Task: estimate the r²SCAN result for NaPtO(SO₄) (No. 15).
Answer: electron density of states mass 6.1 m_e, effective density of conduction states at 300 K 3.8e+20 per cm³, distance to the next conduction band of its spin 0.00 eV, hole mass 1.6 m_e, hole density of states mass 9.4 m_e and effective density of valence states at 300 K 7.2e+20 per cm³

Q: What does r2SCAN+U give for LiCr₂VO₆ (No. 146)?
A: The electron density of states mass is 14 m_e, the effective density of conduction states at 300 K is 1.3e+21 per cm³, the distance to the next conduction band of its spin is 0.00 eV, the distance to the conduction bottom of the other spin is 0.28 eV, the hole mass is 3.7 m_e and the hole density of states mass is 3.6 m_e.

Task: estimate the r²SCAN result for CuZnAuO₄ (No. 74).
Answer: electron density of states mass 5.3 m_e, effective density of conduction states at 300 K 3.1e+20 per cm³, distance to the next conduction band 0.00 eV, hole mass 3.3 m_e, hole density of states mass 7.8 m_e and effective density of valence states at 300 K 5.4e+20 per cm³

Q: What does r2SCAN+rVV10 give for K₃LaU₂Te₆ (No. 12)?
A: The electron density of states mass is 1.2 m_e, the effective density of conduction states at 300 K is 3.3e+19 per cm³, the distance to the next conduction band of its spin is 0.00 eV, the hole mass is 41 m_e, the hole density of states mass is 16 m_e and the effective density of valence states at 300 K is 1.6e+21 per cm³.

Task: estimate the r2SCAN+rVV10 result for Li₂CeI₆ (No. 162).
Answer: electron density of states mass 37 m_e, effective density of conduction states at 300 K 5.6e+21 per cm³, distance to the next conduction band 0.14 eV, hole mass 1.6 m_e, hole density of states mass 2.4 m_e and effective density of valence states at 300 K 9.1e+19 per cm³

Task: estimate the r²SCAN result for Ca3Sm2UP6 (C2/m).
Answer: electron density of states mass 8.4 m_e, effective density of conduction states at 300 K 6.1e+20 per cm³, distance to the next conduction band 0.13 eV, hole mass 1.1 m_e, hole density of states mass 2.3 m_e and effective density of valence states at 300 K 8.9e+19 per cm³

Task: estimate the r2SCAN+U result for MnPtTiO₆ (No. 163).
Answer: electron density of states mass 3.4 m_e, effective density of conduction states at 300 K 1.6e+20 per cm³, distance to the next conduction band of its spin 0.00 eV, hole mass 3.1 m_e, hole density of states mass 10 m_e and effective density of valence states at 300 K 8.3e+20 per cm³

Q: What does r²SCAN give for Ba₃FeN₃ (No. 176)?
A: The electron density of states mass is 4.1 m_e, the effective density of conduction states at 300 K is 2.1e+20 per cm³, the distance to the next conduction band of its spin is 0.00 eV, the hole mass is 0.24 m_e, the hole density of states mass is 0.22 m_e and the effective density of valence states at 300 K is 2.7e+18 per cm³.

Q: What does r²SCAN give for Ca₂OSe (No. 129)?
A: The electron density of states mass is 0.54 m_e, the effective density of conduction states at 300 K is 1e+19 per cm³, the distance to the next conduction band is 0.75 eV, the hole mass is 1.0 m_e, the hole density of states mass is 2.9 m_e and the effective density of valence states at 300 K is 1.2e+20 per cm³.

Task: estimate the r2SCAN+rVV10 result for BaYAuSe₃ (No. 11).
Answer: electron density of states mass 0.61 m_e, effective density of conduction states at 300 K 1.2e+19 per cm³, distance to the next conduction band 0.31 eV, hole mass 0.75 m_e, hole density of states mass 1.2 m_e and effective density of valence states at 300 K 3.5e+19 per cm³

Q: What does r²SCAN give for SrMgGe (Pnma)?
A: The electron density of states mass is 0.52 m_e, the effective density of conduction states at 300 K is 9.4e+18 per cm³, the distance to the next conduction band is 0.13 eV, the hole mass is 0.44 m_e, the hole density of states mass is 0.74 m_e and the effective density of valence states at 300 K is 1.6e+19 per cm³.

Task: estimate the r²SCAN result for Cs₃PuF₇ (No. 8).
Answer: electron density of states mass 24 m_e, effective density of conduction states at 300 K 2.9e+21 per cm³, distance to the next conduction band of its spin 0.19 eV, distance to the conduction bottom of the other spin 0.91 eV, hole density of states mass 18 m_e and effective density of valence states at 300 K 1.9e+21 per cm³

Q: What does r²SCAN give for K₂Li₂SiO₄ (No. 2)?
A: The electron density of states mass is 0.51 m_e, the effective density of conduction states at 300 K is 9.1e+18 per cm³, the distance to the next conduction band is 2.00 eV, the hole mass is 4.4 m_e, the hole density of states mass is 7.5 m_e and the effective density of valence states at 300 K is 5.1e+20 per cm³.

Q: What does r2SCAN+U give for ZnFe₂(SeO₃)₄ (No. 7)?
A: The electron density of states mass is 19 m_e, the effective density of conduction states at 300 K is 2.1e+21 per cm³, the distance to the next conduction band of its spin is 0.00 eV, the hole mass is 6.2 m_e, the hole density of states mass is 6.7 m_e and the effective density of valence states at 300 K is 4.3e+20 per cm³.

Q: What does r2SCAN+U give for CdCo(AsO₄)(OH) (No. 62)?
A: The electron density of states mass is 0.36 m_e, the effective density of conduction states at 300 K is 5.3e+18 per cm³, the distance to the next conduction band of its spin is 1.65 eV, the hole mass is 3.5 m_e, the hole density of states mass is 7.4 m_e and the effective density of valence states at 300 K is 5e+20 per cm³.

Q: What does r²SCAN give for Cs2KRhH6 (Fm-3m)?
A: The electron density of states mass is 2.2 m_e, the effective density of conduction states at 300 K is 8.2e+19 per cm³, the distance to the next conduction band is 1.25 eV, the hole mass is 29 m_e, the hole density of states mass is 35 m_e and the effective density of valence states at 300 K is 5.3e+21 per cm³.

Task: estimate the r2SCAN+rVV10 result for BaCu2HfSe4 (I222).
Answer: electron density of states mass 0.91 m_e, effective density of conduction states at 300 K 2.2e+19 per cm³, distance to the next conduction band 0.34 eV, hole mass 0.58 m_e, hole density of states mass 0.66 m_e and effective density of valence states at 300 K 1.3e+19 per cm³

Task: estimate the r2SCAN+U+rVV10 result for Li₄VI₆F (No. 8).
Answer: electron density of states mass 9.0 m_e, effective density of conduction states at 300 K 6.8e+20 per cm³, distance to the next conduction band of its spin 0.98 eV, hole mass 1.7 m_e, hole density of states mass 2.7 m_e and effective density of valence states at 300 K 1.1e+20 per cm³

Q: What does r²SCAN give for Cs₂TiF₇ (No. 15)?
A: The electron density of states mass is 7.5 m_e, the effective density of conduction states at 300 K is 5.2e+20 per cm³, the distance to the next conduction band of its spin is 0.00 eV, the distance to the conduction bottom of the other spin is 3.92 eV, the hole mass is 14 m_e and the hole density of states mass is 13 m_e.

Q: What does r²SCAN give for BaPbOsO₆ (No. 149)?
A: The electron density of states mass is 6.8 m_e, the effective density of conduction states at 300 K is 4.4e+20 per cm³, the distance to the next conduction band is 0.00 eV, the hole mass is 1.7 m_e, the hole density of states mass is 3.7 m_e and the effective density of valence states at 300 K is 1.8e+20 per cm³.

Q: What does r2SCAN+U give for Y₃Ga₃Cr₂O₁₂ (No. 230)?
A: The electron density of states mass is 0.48 m_e, the effective density of conduction states at 300 K is 8.3e+18 per cm³, the distance to the next conduction band of its spin is 0.14 eV, the hole mass is 7.7 m_e, the hole density of states mass is 10 m_e and the effective density of valence states at 300 K is 7.9e+20 per cm³.

Q: What does r2SCAN+rVV10 give for LiPaCl6 (C2/m)?
A: The electron density of states mass is 37 m_e, the effective density of conduction states at 300 K is 5.7e+21 per cm³, the distance to the next conduction band is 0.17 eV, the hole mass is 3.0 m_e, the hole mass within layers is 2.3 m_e and the hole density of states mass is 4.9 m_e.

Q: What does r2SCAN+rVV10 give for Zn4(C2O4)(PO4)2·2H2O (P21/c)?
A: The electron density of states mass is 14 m_e, the effective density of conduction states at 300 K is 1.3e+21 per cm³, the distance to the next conduction band is 0.00 eV, the hole mass is 4.4 m_e, the hole density of states mass is 5.0 m_e and the effective density of valence states at 300 K is 2.8e+20 per cm³.

Task: estimate the r²SCAN result for Rb2Mg2O3 (P21/c).
Answer: electron density of states mass 0.36 m_e, effective density of conduction states at 300 K 5.5e+18 per cm³, distance to the next conduction band 2.41 eV, hole mass 9.9 m_e, hole density of states mass 19 m_e and effective density of valence states at 300 K 2.1e+21 per cm³